Calculated properties

crystal, symmetry, system, experiment, theory, remark, result
Ag4Au3Zn, C2/m, -, -, r2SCAN, -, mean atoms-in-molecules (AIM) charge on Ag 0.08 e; mean atoms-in-molecules (AIM) charge on Au -0.26 e; mean atoms-in-molecules (AIM) charge on Zn 0.44 e
V2MnRu3, P4/mmm, "(101) surface, 11.3 Å film", -, r2SCAN, not the ground state; doubtful, E_surf 2.81 J m⁻²
TiMnIrGe, F-43m, -, -, PBEsol0, -, theoretical width of the largest electronic gap close to EF 1.893 eV; theoretical energy of the lowest unoccupied state relative to the highest occupied state 1.893 eV
Nb1 Pd2, Immm, +1.2% equibiaxial strain in (001), -, HSE06, -, electronic density of states near the Fermi level (within about 0.2 eV) 0.486 states/eV per atom; Fermi velocity averaged over the Fermi surface 6.643 10⁵ m/s; E(ε) − E(0) 4.999 meV/atom; mean in-plane stress (negative in compression) 4.308 GPa
Ca1 Cu9 Ge4, I4/mcm, -, -, r2SCAN, -, plasma frequency 3.44 eV; rms electron group velocity at EF 5.97 ×10⁵ m/s; bulk resistivity × electron mean free path 26.3 ×10⁻¹⁶ Ω m²; minimum plasma frequency 3.25 eV; largest principal value of ωp 3.53 eV; figure of merit ρλ along the optimal transport axis 24.6 ×10⁻¹⁶ Ω m²
chromium tetrafluoride, P21/c, -, -, r²SCAN+U+rVV10, -, elastic modulus c46 -24.8 GPa
Cl1 H1 I1 La1, P63mc, for T = 600 K, -, r²SCAN+rVV10, -, lattice component of thermal conductivity (κl) 2.6 W/(m K); kL (no isotope scattering) 2.6 W/(m K); polycrystalline lattice thermal conductivity (100 nm grain size) 2.0 W/(m K); thermal diffusivity due to phonons 1.8 mm²/s; isochoric heat capacity Cv 1.44 MJ/(m³ K); heat-capacity-weighted anharmonic phonon linewidth as a percentage of frequency 3.6
P-1 Mg2V2O7(001) with a P63/mmc RhTe(10-11) overlayer, -, -, -, r²SCAN+rVV10, this method failed a lab check: work of separation, separation work 0.45 J m⁻²
Cs3Rb2IrO6, C2/m, -, -, r2SCAN, -, absolute value of the spin moment μS at the Ir site (SOC included) 0.70 μ_B; spin contribution to the total magnetic moment with SOC 1.84 μB per formula unit
CaY2O4, Cmcm, "O vacancy, site 4c at 0 0.47 0.25, in the growth that favours it most", -, r²SCAN with HSE06 band edges, further charges may be stable, defect formation energy with EF halfway between the VBM and CBM -1.88 eV
hexagonal yttrium orthoaluminate, P63/mmc, -, "a = 3.678, c = 10.52 Å (hexagonal)", revPBE, -, cell length a 3.498 angstrom; unit-cell edge length c 11.524 angstrom
Ca1 Cl2 Hg1, R-3m, -, -, HSE06, -, theoretical minimum direct band gap 3.944 eV
Ir1 Mg2 Rh1 Sn4, Amm2, -, -, r2SCAN, -, elastic modulus c11 165 GPa; elastic modulus c12 79.3 GPa; elastic modulus c13 64.5 GPa; elastic modulus c22 138 GPa; elastic modulus c23 73.9 GPa; elastic modulus c33 171 GPa
cesium hexafluorotitanate, Fm-3m, -, -, r2SCAN, -, mean atoms-in-molecules (AIM) charge on Cs 0.94 e; mean atoms-in-molecules (AIM) charge on Ti 2.52 e; mean atoms-in-molecules (AIM) charge on F -0.73 e
Cr1 Na1 Po2, P-3m1, -, -, r²SCAN+rVV10, -, D(EF) with spin-orbit interaction 0.35 per eV per atom
infinite-layer LaNiO2, -, -, -, r2SCAN, -, net magnetization 0.00 Bohr magnetons per atom
lithium dihydrogen phosphite, Pna21, -, -, r2SCAN, -, B0 31 GPa
Mg2Ru2Ge, P4/mbm, -, -, r2SCAN, -, Js 0.084 T; spin polarization at EF -43 %
In3 Sb1 Se6, P21/m, "missing Se atom, 2e Wyckoff site, (x, y, z) = (0.64, 0.25, 0.06)", -, r²SCAN+rVV10 with HSE06 band edges, "further charges may be stable; By its imaginary polar vibration the perfect crystal would distort at 0 K, and these numbers are for the undistorted form", trap level Et − Ev (2+/0) 0.55 eV; trap depth Ec − Et (2+/0) 0.59 eV
beta-silicon nitride, P63/m, interstitial O, -, HSE06, -, metastable trap level Et − Ev (0/−) 2.54 eV; metastable trap depth Ec − Et (0/−) 3.24 eV
C1 I5 La3, P-1, -, -, r²SCAN+rVV10, -, ΔEf -1.53 eV/atom
Ac2 Cl1 F1 H2 I2, R3m, "(2,2) superlattice", -, r²SCAN+D3(BJ), -, ΔEf -2.19 eV/atom
Cs2AgVS4, Fddd, -, -, r²SCAN+rVV10, -, density ρ 3.78 g/cm^3; energy above the convex hull of competing phases -37 meV/atom; cohesive energy of the solid 3.90 eV/atom
Cr1 Nb3 V2, Cmmm, -, -, HSE06, -, volume 15.2 Å3/atom
Ba1 Ge2 Sr1 Zn2, P-3m1, -, -, r2SCAN, -, elastic modulus c11 114 GPa; elastic modulus c12 19.8 GPa; elastic modulus c13 26.5 GPa; elastic modulus c33 71.4 GPa; elastic modulus c44 33.8 GPa; elastic modulus c14 3.3 GPa
Al1 Mg1 Pt2 Sr1, I-4m2, -, -, r2SCAN, -, principal EFG component Vzz at the Sr site 5.56 ×10²¹ V/m²; EFG asymmetry parameter η at the Sr site 0.00; magnitude of e²qQ/h at the Sr site 41.0 MHz; highest pure quadrupole resonance frequency of strontium 6.84 MHz; principal EFG component Vzz at the Mg site 0.73 ×10²¹ V/m²; EFG asymmetry parameter η at the Mg site 0.00
Ba5Mg18Si13, P-62m, -, -, r2SCAN, "metallic, and in good metals electrons carry most of the heat", K/G 1.31; P-wave velocity VP 5.96 km/s; transverse speed of sound 3.67 km/s; average elastic wave velocity vm 4.05 km/s; T_Debye 425 K; minimum lattice thermal conductivity 0.92 W/(m K)
Ag1 Cl6 Li5, C2/m, -, -, r2SCAN, -, mh* at 3° from [101] 0.92 m_e; effective mass of holes in the b direction 1.8 m_e; mh* at 3° from [10−1] 13 m_e
CdSnSbP, I212121, holes, -, HSE06 with spin–orbit coupling, -, "S (300 K, doping 1e+18 cm⁻³) 331 μV K⁻¹; S (300 K, doping 1e+19 cm⁻³) 179 μV K⁻¹; S (300 K, doping 1e+20 cm⁻³) 86 μV K⁻¹; S (300 K, doping 1e+21 cm⁻³) 31 μV K⁻¹"
Au1 In1 Pt1 Te3, Cmcm, -, -, r²SCAN+rVV10, -, color coordinate L* 81; CIE a* 4; CIELAB b* -1; CIELAB chroma C* 4
Ag1 La1 Nb2 O7, I-4m2, -, -, r2SCAN, signs depend on the cell's orientation, d31 (SHG) -2.59 pm/V
Cd(NH3)2B6O10N2H6, Fdd2, "(100) surface, ending in O (out of CdN2O2) over B (out of NH3BO), O, B, half a plane of H, half a plane of O, half a plane of H, NH3O (out of NH3BO), HB, CdN2O (out of CdN2O2) and HB", -, r²SCAN+rVV10, -, E_surf 0.84 J m⁻²